Ag₂SiS₃ in P2₁/c, (010) surface, Ag termination above S, half a plane of S, S, Si and Ag, from the bulk band edges by DFT-r2SCAN => conduction band minimum below the vacuum level 4.04 eV
Ac5Te7 in C2/m, (11-1) surface by r2SCAN+rVV10 => surface energy per unit area 0.67 J/m²
CaRu2CP in Cmcm by DFT-PBEsol => average volume per atom 14.4 Å^3/atom
BaAl₂Si₂ in Pnma by DFT-r2SCAN => C44 38.3 GPa, C55 40.3 GPa, C66 47.2 GPa
Cu₂ZnGa in Pmmn by DFT-r2SCAN => reflectivity at 450 nm 63 %, reflectivity at 550 nm 57 %, reflectivity at 633 nm 45 %, reflectivity at 650 nm 43 %
Cd2GeSiAs4 in I-4 by r2SCAN+rVV10 => mean Cd on-site force constant 93 N/m, mean Ge on-site force constant 182 N/m, mean Si on-site force constant 203 N/m, mean As on-site force constant 165 N/m
YMo2Co10 in Immm by DFT-r2SCAN => rigidity modulus 73 GPa, E 192 GPa
CoNiGa2Ge in P3m1, (0001) surface, no spin by DFT-PBEsol => surface energy per unit area 1.48 J/m²
Sr₂MgReN₄ in P2₁/m by DFT-r2SCAN => Re–N nearest-neighbor distance 1.84 Å, Mg–N nearest-neighbor distance 2.04 Å, Sr–N nearest-neighbor distance 2.67 Å
Ca₄GaBi in C2/c by DFT-r2SCAN => magnetization M 0.17 Bohr magnetons per atom
ZnIn₂SnP₄ in I4̄2m by r2SCAN + SOC => ΔSO 0.086 eV, VB spin splitting 0.00 meV, CB spin splitting 0.00 meV
henmilite Ca₂Cu[B(OH)₄]₂(OH)₄ in P1̄ by DFT-r2SCAN => C44 29.9 GPa, C55 27.5 GPa, C66 25.0 GPa, C14 -10.0 GPa, C15 -1.7 GPa, C16 -1.7 GPa
Ga₇As₄Sb₃ in R3m by DFT-r2SCAN => density 5.396 g/cm^3, average nearest-neighbor distance 2.503 Å, lattice parameter a 4.154 Å, c-axis length 71.22 Å, mean distance d_avg of the 4 nearest atoms from the Ga site 2.545 Å
zinc-blende CdS in F-43m by derived from HSE06, and from the study of doping limits (r2SCAN+rVV10, against HSE06's band edges) => energy span from the hole-doping limit to the electron-doping limit 3.09 eV
Cu₂AuF₆ in C2/c by DFT-r2SCAN => magnetization M 0.00 Bohr magnetons per atom
FeB in Cmcm by DFT-PBEsol => lowest zone-center optical phonon frequency (negative if imaginary) 233.0 cm-1
La₂CoGa₄Sn₂ in I4/mmm by DFT-r2SCAN => average QTAIM charge of La 1.34 e, average QTAIM charge of Co -0.23 e, average QTAIM charge of Ga -0.36 e, average QTAIM charge of Sn -0.49 e
Ba₂AlRuO₆ in R3̄m by DFT-r2SCAN => mean-field transition temperature TMF 186 K, θCW -373 K, spin wave (SW) bandwidth WSW 25 meV, maximum spin wave speed c_max 11 km s⁻¹
SrP₂ in P2₁/c, nitrogen-on-phosphorus substitution (NP), 4e site (0.29, 0.63, 0.93) by r2SCAN with HSE06 band edges => trap level Et − Ev (0/1+) 0.10 eV, trap depth Ec − Et (0/1+) 1.35 eV, trap level Et − Ev (2−/0) 1.42 eV, trap depth Ec − Et (2−/0) 0.03 eV
AgMn4O8 in C2/m by r2SCAN+U => μ_Ag -0.09 μB
Mg₄FeO₅ in P1̄ by r2SCAN+U => rigidity modulus 92.7 GPa, E 233 GPa, transverse contraction ratio 0.26, density 4.07 g/cm^3, B 154 GPa, universal anisotropic index 0.98 [experiment: Mg0.8Fe0.2O (alloy, rock-salt, Fm-3m): bulk modulus 158 GPa (300 K, isothermal, second-order Birch-Murnaghan fit, X-ray diffraction)]
Zr₃Ru in Immm by DFT-r2SCAN => C44 66.3 GPa, C55 70.8 GPa, C66 39.0 GPa
Fe2MoSi in P4/mmm by DFT-r2SCAN => magnetization M 0.00 Bohr magnetons per atom
junction between AlN and AlₓGa₁₋ₓN (x = 0.6875) (substrate: Al₀.₆₈₇₅Ga₀.₃₁₂₅N(0001)) by HSE06 + SOC => electron barrier from AlN into Al₀.₆₈₇₅Ga₀.₃₁₂₅N -0.558 eV, theoretical energy gap of AlN 5.461 eV, theoretical energy gap of Al₀.₆₈₇₅Ga₀.₃₁₂₅N 4.749 eV
Mg₂CoGa₃ in Cmcm by DFT-r2SCAN => theoretical E_gap 0.00 eV
MgNiIr₂B in P4/mmm by DFT-r2SCAN => Ni–B nearest-neighbor distance 1.93 Å, Ir–B nearest-neighbor distance 2.04 Å, Mg–Ir nearest-neighbor distance 2.81 Å
Cu₂ZnSiTe₃S in Cm, (221) surface by r2SCAN+rVV10 => surface energy per unit area 0.53 J/m²
Ag by DFT-HSE06 => density of states N(E) averaged over approximately EF ± 0.4 eV 0.235 states/eV per atom
ordered BaZn₀.₇₅Hg₀.₂₅As in P1 by DFT-r2SCAN => average volume per atom 29.2 Å^3/atom
Lu₂CuGe₄O₁₂ in P1̄ by r2SCAN+U => unsigned quadrupole coupling constant (QCC) of Cu 81.5 MHz, highest nuclear quadrupole resonance frequency of copper 40.8 MHz
HoRh (111)/AlAs (100) stack, coincidence cell 3 by r2SCAN+rVV10 (remark: this method failed a lab check: work of separation) => work of separation W_sep 2.93 J/m²
Sr2CuO2(CO3) in I-42m by r2SCAN+U => average QTAIM charge of Sr 1.63 e, average QTAIM charge of Cu 1.10 e, average QTAIM charge of C 2.36 e, average QTAIM charge of O -1.34 e